DFT results

Fe3Sn2S2 (space group R-3m), 119Sn Mössbauer spectrum
functional: r2SCAN
mean isomer shift δ with respect to CaSnO3 or SnO2: 2.43 mm/s

Pmc21 ScAlN2(110) on Fm-3m Al(110)
functional: r²SCAN+rVV10
remark: carriers leaked into the film; this method missed its lab check
optical dielectric constant of the film along the surface normal: 5.37

C8H13Br2NO4 (space group P21, #4)
functional: r²SCAN+rVV10
E_above_hull: 364 meV atom⁻¹
crystal binding energy relative to isolated atoms: 4.24 eV per atom
ρ: 2.08 g cm⁻³

Na2SO4 (space group Cmcm, #63), electrons
functional: r²SCAN+SOC
Seebeck coefficient (1e+18 cm⁻³ doping, 600 K): -500 uV/K
Seebeck coefficient (1e+19 cm⁻³ doping, 600 K): -305 uV/K
Seebeck coefficient (1e+20 cm⁻³ doping, 600 K): -129 uV/K